Computed values

Formula  Theory  Result
WSe2(0001)/CaF2(111) heterojunction  r2SCAN+rVV10 with HSE06 band edges  valence-band edge of WSe2 above that of CaF2 4.50 eV; conduction-band edge of WSe2 above that of CaF2 -3.58 eV
I4/mmm Ba2ZnN2(110) on Cmc21 Zn2PN3(100)  r2SCAN+rVV10 with HSE06 band edges  valence-band edge of Ba2ZnN2 above that of Zn2PN3 0.82 eV; conduction-band edge of Ba2ZnN2 above that of Zn2PN3 -2.21 eV
Sn2S3(001)/Si2N2O(110) heterojunction  r2SCAN+rVV10 with HSE06 band edges  valence-band edge of Sn2S3 above that of Si2N2O 1.80 eV; conduction-band edge of Sn2S3 above that of Si2N2O -3.63 eV
Bi2MoO6(100)/MgAl2O4(110) heterojunction  r2SCAN+rVV10 with HSE06 band edges  valence-band edge of Bi2MoO6 above that of MgAl2O4 0.60 eV; conduction-band edge of Bi2MoO6 above that of MgAl2O4 -3.63 eV
F-43m SiGe(110) on Fm-3m CeO2(110)  r2SCAN+rVV10 with HSE06 band edges  valence-band edge of SiGe above that of CeO2 2.70 eV; conduction-band edge of SiGe above that of CeO2 0.23 eV
InSb(110)/rhombohedral BaTiO3(11-20) heterojunction  r2SCAN+rVV10 with HSE06 band edges  valence-band edge of InSb above that of BaTiO3 3.13 eV; conduction-band edge of InSb above that of BaTiO3 -0.45 eV
I41/a ZrGeO4(001) on Fd-3m Ge(111)  r2SCAN+rVV10 with HSE06 band edges  valence-band edge of ZrGeO4 above that of Ge -4.06 eV; conduction-band edge of ZrGeO4 above that of Ge 1.09 eV
K3P(0001)/K2PtCl4(001) heterojunction  r2SCAN+rVV10 with HSE06 band edges  valence-band edge of K3P above that of K2PtCl4 2.12 eV; conduction-band edge of K3P above that of K2PtCl4 -0.0780 eV